GGA-PBEsol gives AlIn3N4 in #166 a unit cell volume (hexagonal axes) of 275.7 Å³, a number of formula units Z of 3 and a volume per atom of 11.49 Å³.
r²SCAN predicts that CdBa2TeO6 in #225 has a cell volume (Z = 4) of 587.8 Å³ and a volume per atom of 14.69 Å³.
r2SCAN+D4 predicts that K3SbS4 in #36 has a conventional cell volume of 921.9 Å³ and a number of formula units Z of 4.
vdW-DF-cx gives WC-type MoC a volume of the conventional unit cell (2 atoms) of 20.51 Å³.
r2SCAN+rVV10 predicts that CuKO2 in #47 has a volume of the conventional unit cell (Z = 1) of 54.80 Å³ and a volume per atom of 13.70 Å³.
PET-MAD-S 1.6 (machine-learned potential) gives RhAgRb2H6 in #164 a unit-cell volume (Z = 1) of 164.1 Å³.
r2SCAN+rVV10 gives Y4As2O in I4/mmm a unit cell volume (Z = 2) of 303.4 Å³ and a volume per atom of 21.67 Å³.
r²SCAN predicts that AlSc3 in #194 has a unit-cell volume of 174.5 Å³, a number of atoms in the cell of 8 and a volume per atom of 21.81 Å³.
GGA-PBEsol gives Nd2BiO2 in I4/mmm a unit cell volume of 210.3 Å³ and a number of atoms in the cell of 10.
GGA-PBEsol gives Al2CTe in #122 a conventional cell volume of 296.0 Å³ and a number of formula units Z of 4.
r²SCAN gives K2BaThO4 in P2/m a unit cell volume (8 atoms) of 156.6 Å³.
MACE-MPA-0 (machine-learned potential) gives PtSeO4 in #82 a cell volume of 179.3 Å³ and a number of formula units Z of 2.
r²SCAN predicts that CaO3 in Aea2 has a unit cell volume of 192.8 Å³, a number of atoms in the cell of 16 and a volume per atom of 12.05 Å³.
rMS-RPBEl gives GeSe2 in #140 a cell volume V of 270.5 Å³ and a number of atoms in the cell of 12.
r²SCAN predicts that La2ReO6 in P21/c has a cell volume of 269.8 Å³ and a number of formula units Z of 2.
r²SCAN gives Rh12Ce4Si in #229 a cell volume V (34 atoms) of 560.3 Å³ and a volume per atom of 16.48 Å³.
r2SCAN+D3(BJ)-ATM predicts that ordered TiIn0.8Ga0.2 in #123 has a cell volume V (10 atoms) of 180.0 Å³.
r²SCAN gives TaWC2 in #25 a unit cell volume of 43.73 Å³ and a number of formula units Z of 1.
HSE predicts that LaPtGe2Sn in #107 has a unit-cell volume (10 atoms) of 220.3 Å³.
r²SCAN gives MnNiRuAl in F-43m a volume of the conventional unit cell (16 atoms) of 202.9 Å³.
PBEsol+SOC predicts that Pb4P2IBr in #10 has a cell volume of 234.5 Å³, a number of formula units Z of 1 and a volume per atom of 29.31 Å³.
SevenNet-l3i5 (machine-learned potential) gives GaAl2As3 in #156 a unit-cell volume of 283.8 Å³ and a number of atoms in the cell of 12.
GGA-PBEsol gives SnSb2Te4 in I-4m2 a cell volume V of 456.0 Å³ and a number of formula units Z of 2.
rVV10 gives ScB2N3 in #155 a unit cell volume (hexagonal axes) of 398.2 Å³ and a number of atoms in the cell of 36.
PET-MAD-S 1.6 (machine-learned potential) predicts that ZnCd2MgO4 in #156 has a unit cell volume (8 atoms) of 111.6 Å³.
r²SCAN predicts that PtFe2Cr in #119 (remark: doubtful) has a unit cell volume (Z = 2) of 105.9 Å³.
SevenNet-0 (machine-learned potential) gives HfZr2TiSi4 in Pm a unit cell volume (8 atoms) of 136.0 Å³ and a volume per atom of 17.00 Å³.
r²SCAN gives Co3HfB2 in #191 a conventional cell volume of 60.18 Å³, a number of formula units Z of 1 and a volume per atom of 10.03 Å³.
GGA-PBE gives Au2InSb3 in #44 a unit-cell volume of 347.5 Å³, a number of atoms in the cell of 12 and a volume per atom of 28.96 Å³.
r2SCAN+rVV10 gives Bi4O5S in #31 a conventional cell volume of 344.4 Å³ and a number of formula units Z of 2.
LAK gives Al2ZnV in #119 a conventional cell volume (Z = 2) of 116.1 Å³.
r2SCAN+rVV10 gives Sr2MgTeO6 in C2/m a volume of the conventional unit cell (Z = 2) of 245.6 Å³.